First-principles data

crystal; symmetry; functional; remark; result
Fe3Pt5; Ibam; r²SCAN; -; "volume of the conventional unit cell (Z = 4) 460.8 Å³; volume per atom 14.40 Å³"
Al6AsSb5; Pmm2; LDA; -; "conventional cell volume 332.9 Å³; number of formula units Z 1; volume per atom 27.74 Å³"
CoFe; Amm2; PBEsol; doubtful; "volume of the conventional unit cell 119.5 Å³; number of formula units Z 6"
Fe3CrZr2; P6_3/mmc; r²SCAN; -; conventional cell volume (Z = 2) 180.2 Å³
Ba4Cl3FAt4; I-42m; r2SCAN+rVV10+SOC; -; "unit-cell volume (24 atoms) 844.5 Å³; volume per atom 35.19 Å³"
MnCu2GdO6; C2/m; r²SCAN; -; "unit cell volume 238.6 Å³; number of formula units Z 2"
SnIn2Y; P4/mmm; r²SCAN; -; "unit cell volume 100.2 Å³; number of formula units Z 1"
ZnH(OH); Pna21; r²SCAN; -; "unit cell volume 158.6 Å³; number of formula units Z 4"
Ba16AsP7O24N8; Cm; r2SCANh; -; "unit cell volume 1805 Å³; number of formula units Z 2; volume per atom 16.12 Å³"
SnPbTe2; R3m; r2SCAN+rVV10; -; unit cell volume (hexagonal axes, Z = 3) 409.9 Å³
RhAg2I6; R-3; r2SCAN+D3(BJ); -; "cell volume (hexagonal axes) 861.9 Å³; number of formula units Z 3"
TiAg2K2S4; P1; PBEsol; -; unit-cell volume (18 atoms) 434.5 Å³
rutile HfO2; P4_2/mnm; r²SCAN; -; "cell volume 74.37 Å³; number of formula units Z 2"
GaCo3Sc2; P6_3/mmc; PBEsol; -; "unit cell volume 162.9 Å³; number of atoms in the cell 12"
Co; Fm-3m; PBEsol; -; "cell volume 41.53 Å³; number of atoms in the cell 4"
MnNi4Al3; Im-3m; r²SCAN; -; unit-cell volume (Z = 2) 189.3 Å³